Calculated properties

Task: estimate the PET-OMat-S (machine-learned potential) result for InNi2Sn in P4/mmm, no. 123.
Answer: unit cell volume 63.18 Å³ and number of atoms in the cell 4

Task: estimate the DFT-r2SCAN result for Li6Y(BO3)3 in P21/c.
Answer: unit cell volume 747.8 Å³ and number of formula units Z 4

Task: estimate the DFT-PBE result for cerium monosilicide (CeSi) in Pnma, no. 62.
Answer: unit cell volume 186.2 Å³, number of atoms in the cell 8 and volume per atom 23.27 Å³

Q: What does DFT-r2SCAN give for LaPt2Zn5 in Immm, no. 71?
A: The unit cell volume (16 atoms) is 288.3 Å³ and the volume per atom is 18.02 Å³.

Task: estimate the DFT-r2SCAN result for Cd3Ni2InO6 in C2/m, no. 12.
Answer: unit cell volume (24 atoms) 283.0 Å³

Task: estimate the BEEF-vdW result for defect chalcopyrite cadmium thiogallate.
Answer: unit cell volume (Z = 2) 333.3 Å³

Task: estimate the DFT-PBEsol result for InGa5P6 in R3, no. 146.
Answer: unit cell volume (hexagonal axes) 752.5 Å³, number of atoms in the cell 36 and volume per atom 20.90 Å³

Task: estimate the DFT-HSE06 result for BaAlSnH in P3m1, no. 156.
Answer: unit cell volume (4 atoms) 97.23 Å³

Q: What does revPBE give for NbAl2 in P6/mmm, no. 191?
A: The unit cell volume (Z = 1) is 49.48 Å³.

Task: estimate the Stillinger-Weber (force field) result for Cd3Hg2S5 in Imm2.
Answer: unit cell volume (20 atoms) 499.1 Å³

Task: estimate the DFT-HSE06 result for MnFe4Pt3 in Pmm2 (remark: not the ground state; doubtful: the cell isn't fully relaxed).
Answer: unit cell volume (8 atoms) 114.7 Å³ and volume per atom 14.34 Å³

Task: estimate the DFT-r2SCAN result for GdNiIn in P-62m, no. 189.
Answer: unit cell volume (Z = 3) 183.6 Å³ and volume per atom 20.40 Å³

Q: What does PET-OMAD-S (machine-learned potential) give for Be2Pb2As3P in R3m, no. 160?
A: The unit cell volume (hexagonal axes) is 537.2 Å³, the number of atoms in the cell is 24 and the volume per atom is 22.38 Å³.

Q: What does PET-OMAD-S (machine-learned potential) give for Ta2MoLi in Fm-3m, no. 225?
A: The unit cell volume (Z = 4) is 251.2 Å³.

Q: What does r2SCAN+rVV10 give for Nb3Te4 in P63/m, no. 176?
A: The unit cell volume (14 atoms) is 364.1 Å³.

Q: What does PBE+D3(BJ) give for CdSnO2 in P4mm, no. 99?
A: The unit cell volume is 68.11 Å³, the number of formula units Z is 1 and the volume per atom is 17.03 Å³.

Task: estimate the DFT (LDA) result for Na2PtI2Br4 in P-1.
Answer: unit cell volume 250.5 Å³, number of atoms in the cell 9 and volume per atom 27.84 Å³

Task: estimate the EAM (force field) result for B2 CoFe in Pm-3m.
Answer: unit cell volume (Z = 1) 22.75 Å³

Task: estimate the r2SCAN+rVV10 result for LiCe2Os in Fm-3m.
Answer: unit cell volume 340.8 Å³, number of atoms in the cell 16 and volume per atom 21.30 Å³

Q: What does DFT-PBEsol give for SrIrBN in P4/nmm, no. 129?
A: The unit cell volume (8 atoms) is 112.5 Å³ and the volume per atom is 14.06 Å³.

Q: What does DFT-PBEsol give for rock-salt scandium phosphide?
A: The unit cell volume (8 atoms) is 145.0 Å³.

Task: estimate the PET-OMat-S (machine-learned potential) result for wurtzite indium arsenide in P63mc, no. 186.
Answer: unit cell volume (4 atoms) 118.8 Å³ and volume per atom 29.69 Å³

Q: What does DFT-PBEsol give for rock-salt magnesium selenide in Fm-3m, no. 225?
A: The unit cell volume is 161.7 Å³ and the number of formula units Z is 4.

Task: estimate the SevenNet-0 (machine-learned potential) result for Ti2ON in P4/mmm, no. 123.
Answer: unit cell volume (Z = 1) 38.10 Å³